A vacancy on the Sr sublattice in Sr2NO6H3 [No. 189] was studied in r²SCAN with HSE06 band edges, where its ZPL (e⁻ capture at q = -1) equals 2.36 eV, its relaxation energy for electron capture in charge state -1 equals 1.29 eV, its avg. phonon energy (e⁻ capture at q = -1) equals 80 meV, its lower bound to the Huang-Rhys S factor for electron capture at a centre in charge state -1 equals 16.3, its configuration-coordinate crossing-point barrier for electron capture by the -1 charge state equals 0.22 eV and its emission peak energy for radiative electron capture in charge state -1 equals 1.06 eV.
MnCoGa2 intermetallic [No. 123] was studied in r2SCAN, where its Mn atomic magnetic moment μ(Mn) equals 3.32 μB, its Co atomic magnetic moment μ(Co) equals -0.70 μB and its Ga atomic magnetic moment μ(Ga) equals -0.04 μB.
Pb3GeO8 [No. 3] (under biaxial strain of -3% in the (001) plane) was studied in PBEsol, where its calculated band gap equals 0.00 eV.
Ge replacing Si next to O in an interstitial position in 4H-SiC was studied in HSE06 (remark: shallow levels aren't counted), where its maximum stable charge equals 1 e and its most negative thermodynamically stable charge state equals -2 e.
Within MS2, AlSiSbN4 [No. 146] is found to have a calculated direct band gap of 2.243 eV.
SrMg3Pt intermetallic [No. 11] was studied in r2SCAN, where its shear modulus of elasticity equals 12.7 GPa, its E equals 34.2 GPa, its Poisson's ratio equals 0.35, its D_calc equals 4.78 g cm⁻³, its K equals 37.4 GPa and its Ranganathan–Ostoja-Starzewski anisotropy index equals 5.3.
The (101) face of Th2N2Te [No. 139] (Th termination above N) was studied in r2SCAN, where its surface relaxation Δz of the outer Th atoms (relative to the slab center, outward positive) equals -0.20 angstrom.
Within PBEsol+SOC, Sc2CoAl intermetallic [No. 123] is found to have a density of states within about 0.2 eV of the Fermi energy of 0.533 states/eV per atom, a maximum spin magnetic moment on a single atom of 0.729 μB and a magnitude of the largest atomic orbital magnetic moment of 0.036 μB.
chalcostibite CuSbS2 [Pnma] (-2.4% biaxial strain in the (001) plane, other dimensions held) was studied in HSE06, where its lowest Γ-point phonon frequency excluding acoustic modes (imaginary reported as negative) equals 31.24 cm⁻¹.
Hg3ZnS4 (mercury zinc sulfide) [No. 215] was studied in r²SCAN+SOC (remark: The undoped crystal's own electrons and holes change the coefficient by 10 μV/K or more up to 10¹⁹ per cm³ at 600 K and up to 10¹⁹ at 900 K, and the second set's often at heavier doping and lower temperature too. Those values, of which some even have their sign reversed, hang on the gap, and on giving electrons and holes the same relaxation time. r2SCAN usually makes a gap too narrow. HSE06 gives these bands a gap of 1.04 eV), where its S (undoped, τ ∝ 1/DOS, 300 K) equals -604 uV/K, its S (undoped, τ ∝ 1/DOS, 600 K) equals -266 uV/K and its S (undoped, τ ∝ 1/DOS, 900 K) equals -165 uV/K.
Within PET-OMat-S (machine-learned potential), MgAu2Ga intermetallic [No. 225] (remark: without LO-TO splitting) is found to have a highest-frequency Γ mode without LO–TO splitting of 213 cm⁻¹.
Within OFR2, Ir2S3 (iridium sulfide) [No. 60] is found to have a calculated band gap of 0.86 eV.